DFT results

PET-OMat-S (machine-learned potential) predicts that zinc-blende cadmium(II) telluride has a mean lattice thermal conductivity at 300 K of 5.854 W/(m K) and a mean lattice thermal conductivity at 300 K with a single isotope of each element of 5.959 W/(m K). When it is measured, the thermal conductivity is 6.28 W/(m K).